Calculated properties

orthorhombic ZrNbCo (space group Fddd) | DFT-PBE | net spin moment 0.00 μ_B/atom
monoclinic Rb3MnO4 (space group P21/m) | r2SCAN+U | formation energy per atom -1.78 eV per atom
Mg3Sb2 (space group P-3m1) | LAK | formation energy per atom -0.32 eV per atom [experiment: formation enthalpy = -300.1 kJ/mol]
Be2CdAs2 (space group P-3m1) | DFT (r2SCAN) | mass per unit volume 5.53 g/cm^3 | energy of cohesion 3.02 eV per atom | density of states at the Fermi energy 0.08 per eV per atom
HfWRuC (space group P-6m2) | PET-MAD-S 1.6 (machine-learned potential) | isotropic shear modulus μ (Hill approximation) 106.7 GPa | Young's modulus (Voigt–Reuss–Hill average) 279.6 GPa | elastic tensor component C11 413.3 GPa | elastic tensor component C12 126.7 GPa | elastic tensor component C13 167.9 GPa | elastic tensor component C33 472.3 GPa
trigonal Nb2WCN2 (space group P3m1) | PET-MAD-S 1.6 (machine-learned potential) | lowest zone-center optical phonon frequency (negative if imaginary) 140.7 cm-1
trigonal Bi3AuSe2 (space group P-3m1) | r2SCAN+D4 | mass per unit volume 9.72 g/cm^3 | energy relative to the most stable decomposition products 45 meV per atom | density of states at the Fermi energy 0.40 per eV per atom
wurtzite BP | DFT-PBEsol | Debye temperature (elastic) 1067 K [experiment: BP (F-43m): Debye temperature = 985 K]
tetragonal AgMo3 (space group P4/mmm) | DFT-PBEsol | elastic tensor component C13 186.4 GPa | elastic tensor component C33 244.3 GPa | elastic tensor component C44 102.4 GPa | Poisson's ratio from the Hill-averaged bulk and shear moduli 0.356 | v_L (polycrystal) 5.346 km/s | polycrystalline shear wave velocity 2.529 km/s
hexagonal Mg2RhP (space group P63/mmc) | DFT (r2SCAN) | mass per unit volume 4.80 g/cm^3 | energy relative to the most stable decomposition products 342 meV per atom | energy of cohesion 3.45 eV per atom | density of states at the Fermi energy 0.18 per eV per atom
hexagonal Ti3VSn2 (space group P-6m2) | DFT (r2SCAN) | max. atomic moment 2.29 μB | μ_0M_s 0.00 T | absolute value of the spin polarization at E_F 0.0 %
tetragonal Ca2Mn4As3P (space group P4mm) | r2SCAN+rVV10 | m_e* 0.87 m_e
cubic Ti2MnAl (space group F-43m) | DFT-PBEsol | max. atomic moment 2.11 μB | μ_0M_s 0.00 T | absolute value of the spin polarization at E_F 99 %
NaCl-type CaSe, uniaxial strain ∥ [001]: +2.25% | GW (G0W0@PBE) | theoretical energy gap 3.63 eV [experiment: unstrained CaSe (NaCl type, Fm-3m): band gap = 3.85 eV (single crystal, 2 K, indirect, X conduction band to Gamma valence band)]
K2S (space group Fm-3m), at 1.5 GPa | DFT-PBEsol | lowest zone-center optical phonon frequency (negative if imaginary) 139.7 cm-1 | direction-averaged lattice contribution to the thermal conductivity at 300 K 5.874 W/m·K | directionally averaged lattice thermal conductivity at 300 K without isotope scattering 5.922 W/m·K
orthorhombic ordered Si0.5Ge0.25Sn0.25 (space group Pmm2) | DFT-PBEsol | lowest zone-center optical phonon frequency (negative if imaginary) 71.84 cm-1